First-principles data

Formula; Symmetry; Theory; Superconducting T_c within the isotropic approximation to Eliashberg theory [K]
hexagonal ThAuSi; P-6m2; isotropic Eliashberg theory in PBEsol; 7.7
cubic Hf3TiC3N; Pm-3m; isotropic Eliashberg theory in PBEsol; 0.3
orthorhombic Ca2Pd2Cd; Immm; isotropic Eliashberg theory in PBEsol; 0.0
orthorhombic Ag2Pb3Bi; Fmm2; isotropic Eliashberg theory in PBEsol; 2.5
orthorhombic lutetium tritelluride; Cmcm; isotropic Eliashberg theory in PBEsol; 0.0
tetragonal ordered La3In0.5Ga0.5; P4/mmm; isotropic Eliashberg theory in PBEsol; 11.1
tetragonal CaLaSb; I4/mmm; isotropic Eliashberg theory in PBEsol; 0.0
orthorhombic HfTaTc; Cmcm; isotropic Eliashberg theory in PBEsol; 0.8
trigonal HgSb2; P-3m1; isotropic Eliashberg theory in PBEsol; 1.9
hexagonal LiRh6BeP3; P-6m2; isotropic Eliashberg theory in PBEsol; 0.0
L12 ZrRh3; Pm-3m; isotropic Eliashberg theory in PBEsol; 0.3
TiNb2B2; P4/mbm; isotropic Eliashberg theory in PBEsol; 0.5
rhombohedral Ra2CuZn; R3m; isotropic Eliashberg theory in PBEsol; 0.0
cubic LiZrOsSn; F-43m; isotropic Eliashberg theory in PBEsol; 4.5
orthorhombic CaRhSi2; Cmcm; isotropic Eliashberg theory in PBEsol; 4.5
cubic CaCuH3; Pm-3m; isotropic Eliashberg theory in r²SCAN; 0.0
LiIr2Ga; Fm-3m; isotropic Eliashberg theory in PBEsol; 1.6
hexagonal Hf6CoIn2; P-62m; isotropic Eliashberg theory in PBEsol; 5.1
PdPt4Cd4; I4/mmm; isotropic Eliashberg theory in PBEsol; 0.0
NaCaAu2P2; P-3m1; isotropic Eliashberg theory in PBEsol; 0.0
cubic LiCePd6; Fm-3m; isotropic Eliashberg theory in PBEsol; 0.0
trigonal ScNb3In2C2; P3m1; isotropic Eliashberg theory in PBEsol; 0.0
hexagonal Hf3Tc3GaGe2; P-62m; isotropic Eliashberg theory in r²SCAN; 1.6
cubic NbRu2Be; Fm-3m; isotropic Eliashberg theory in PBEsol; 0.3